We ran optB86b-vdW on orthorhombic Pt3Ru in Cmmm and found that its cell volume V (Z = 2) is 119.4 Å³ and its volume per atom is 14.93 Å³.
We ran r2SCAN+SOC on orthorhombic Sn2Ag2Ba in Fmmm and found that its cell volume V (Z = 4) is 539.9 Å³ and its volume per atom is 26.99 Å³.
We ran DFT (r2SCAN) on HfPdNi2Si4 in Pm (remark: doubtful: it relaxed to a cell whose proportions differ from the given one's by over 8%) and found that its cell volume V is 110.0 Å³ and its number of atoms in the cell is 8.
We ran rev-vdW-DF2 on cubic CoCl2 (cobalt dichloride) in Fm-3m (remark: not the ground state) and found that its cell volume V is 220.7 Å³ and its number of atoms in the cell is 12.
When tetragonal MgPt2La2 in P4/mbm is calculated with PET-OMAD-S (machine-learned potential), the cell volume V (Z = 2) is 242.0 Å³.
We ran r2SCAN+rVV10 on orthorhombic NbBiCs5O3 in Cmc21 and found that its cell volume V (40 atoms) is 1598 Å³.
When cubic Pb2ScAu in Fm-3m is calculated with DFT-PBE, the cell volume V (Z = 4) is 395.0 Å³ and the volume per atom is 24.68 Å³.
We ran DFT (r2SCAN) on orthorhombic Ga2CoTi in Cmcm and found that its cell volume V (16 atoms) is 222.9 Å³.
We ran DFT (r2SCAN) on tetragonal Ga3Co4Ni4LiO16 in P-4m2 and found that its cell volume V (28 atoms) is 265.4 Å³ and its volume per atom is 9.480 Å³.
When TaRh2Al in P4/mmm is calculated with DFT (LDA), the cell volume V is 56.02 Å³, the number of atoms in the cell is 4 and the volume per atom is 14.01 Å³.
We ran DFT (r2SCAN) on cubic Ru2FeW3C in Fd-3m and found that its cell volume V is 1464 Å³, its number of atoms in the cell is 112 and its volume per atom is 13.07 Å³.
When cubic Laves phase LuAl2 in Fd-3m is calculated with DFT (r2SCAN), the cell volume V is 456.9 Å³ and the number of formula units Z is 8.
We ran rev-vdW-DF2 on rhombohedral TaS2 (tantalum disulphide) in R-3m and found that its cell volume V (hexagonal axes, 9 atoms) is 177.4 Å³ and its volume per atom is 19.71 Å³.
We ran OFR2 on PrLuSe3 in Cmcm and found that its cell volume V (Z = 4) is 511.0 Å³.
When MgCd3Se4 in P-43m is calculated with MACE-MPA-0+D3(BJ) (machine-learned potential), the cell volume V is 225.3 Å³, the number of atoms in the cell is 8 and the volume per atom is 28.16 Å³.
When orthorhombic Ir3Ni2Ge3 in Pbam is calculated with DFT-PBEsol, the cell volume V is 216.8 Å³, the number of atoms in the cell is 16 and the volume per atom is 13.55 Å³.
When MoSi in P213 is calculated with SevenNet-0 (machine-learned potential), the cell volume V is 117.0 Å³, the number of formula units Z is 4 and the volume per atom is 14.63 Å³.
When monoclinic WO3 (tungstic oxide) in P21/c is calculated with DFT (LDA), the cell volume V is 208.7 Å³ and the number of formula units Z is 4.
When orthorhombic SnAgAu2 in Cmcm is calculated with PET-OMAD-S (machine-learned potential), the cell volume V is 296.5 Å³, the number of atoms in the cell is 16 and the volume per atom is 18.53 Å³.
When AgI in R3m is calculated with r2SCAN+D4, the cell volume V (hexagonal axes) is 578.9 Å³ and the number of atoms in the cell is 18.
We ran DFT (r2SCAN) on cubic PtCs2H6 in Fm-3m and found that its cell volume V is 724.9 Å³ and its number of atoms in the cell is 36.
When Ba2GaPuS5 in Cmc21 is calculated with r2SCAN+rVV10, the cell volume V (Z = 4) is 952.6 Å³.
When Li2BaPt2 in I4/mmm is calculated with DFT (r2SCAN), the cell volume V is 207.8 Å³ and the number of atoms in the cell is 10.
We ran DFT (r2SCAN) on trigonal AlRh2Si2 in P-3m1 and found that its cell volume V (5 atoms) is 71.75 Å³.
We ran DFT (r2SCAN) on HfNi2OsB2 in P6222 and found that its cell volume V (18 atoms) is 195.3 Å³ and its volume per atom is 10.85 Å³.
When tetragonal LaLiSb2 in P4/nmm is calculated with SevenNet-0 (machine-learned potential), the cell volume V is 213.4 Å³, the number of atoms in the cell is 8 and the volume per atom is 26.67 Å³.
We ran r2SCAN+rVV10 on rhombohedral SmTlS2 in R-3m and found that its cell volume V (hexagonal axes, 12 atoms) is 323.0 Å³.
We ran DFT (r2SCAN) on Li2CrH7 in I4/mmm and found that its cell volume V is 270.4 Å³ and its number of atoms in the cell is 40.
We ran DFT-PBEsol on monoclinic Al4Pt2Ru in C2/m and found that its cell volume V (14 atoms) is 214.4 Å³ and its volume per atom is 15.31 Å³.
When BaGeO2 in P-1 is calculated with DFT (r2SCAN), the cell volume V (80 atoms) is 1476 Å³.
When orthorhombic FeCl3 (iron trichloride) in Immm is calculated with r2SCAN+U+rVV10, the cell volume V is 178.1 Å³, the number of atoms in the cell is 8 and the volume per atom is 22.26 Å³.
We ran PET-OMat-S+D3(BJ) (machine-learned potential) on monoclinic Rb4H4TeSSe2 in Cm and found that its cell volume V (Z = 2) is 690.5 Å³.